Crystal	Symmetry	Theory	Result
Ag2AlS3	Imm2	DFT-r2SCAN	EFG V_zz (Ag) 4.09 ×10²¹ V/m²; EFG asymmetry parameter η at the Ag site 0.46; EFG V_zz (Al) -0.84 ×10²¹ V/m²; EFG asymmetry parameter η at the Al site 0.31; magnitude of e²qQ/h at the Al site 2.98 MHz; max. NQR freq. (Al) 0.878 MHz
Ti4Ga2CO	P-3m1	DFT-r2SCAN	EFG V_zz (Ga) -14.7 ×10²¹ V/m²; EFG asymmetry parameter η at the Ga site 0.00; magnitude of e²qQ/h at the Ga site 60.8 MHz; max. NQR freq. (Ga) 30.4 MHz; EFG V_zz (C) 0.30 ×10²¹ V/m²; EFG asymmetry parameter η at the C site 0.00
Mg2Ni(SeO3)2Cl2	C2/m	r2SCAN+U	EFG V_zz (Mg) 1.55 ×10²¹ V/m²; EFG asymmetry parameter η at the Mg site 0.57; magnitude of e²qQ/h at the Mg site 7.46 MHz; max. NQR freq. (Mg) 2.12 MHz; EFG V_zz (Ni) 12.3 ×10²¹ V/m²; EFG asymmetry parameter η at the Ni site 0.26
RbP4N7	Pnma	DFT-r2SCAN	EFG V_zz (Rb) -4.00 ×10²¹ V/m²; EFG asymmetry parameter η at the Rb site 0.17; magnitude of e²qQ/h at the Rb site 12.9 MHz; max. NQR freq. (Rb) 6.49 MHz
Rb3AgNi2F9	C2/m	r2SCAN+U	EFG V_zz (Ag) -19.1 ×10²¹ V/m²; EFG asymmetry parameter η at the Ag site 0.01; EFG V_zz (Ni) -1.72 ×10²¹ V/m²; EFG asymmetry parameter η at the Ni site 0.01; magnitude of e²qQ/h at the Ni site 6.73 MHz; max. NQR freq. (Ni) 3.37 MHz
MgZnS2	Pna21	DFT-r2SCAN	EFG V_zz (Mg) 0.15 ×10²¹ V/m²; EFG asymmetry parameter η at the Mg site 0.60; magnitude of e²qQ/h at the Mg site 0.722 MHz; max. NQR freq. (Mg) 0.204 MHz; EFG V_zz (Zn) 0.15 ×10²¹ V/m²; EFG asymmetry parameter η at the Zn site 0.29
Cd2SnSiAs4	I-42m	r2SCAN+rVV10	EFG V_zz (Cd) -4.89 ×10²¹ V/m²; EFG asymmetry parameter η at the Cd site 0.00; EFG V_zz (Sn) 4.23 ×10²¹ V/m²; EFG asymmetry parameter η at the Sn site 0.00; EFG V_zz (Si) -0.14 ×10²¹ V/m²; EFG asymmetry parameter η at the Si site 0.00
SrAu2Zn3	C2/m	DFT-r2SCAN	EFG V_zz (Sr) 3.55 ×10²¹ V/m²; EFG asymmetry parameter η at the Sr site 0.87; magnitude of e²qQ/h at the Sr site 26.2 MHz; max. NQR freq. (Sr) 4.08 MHz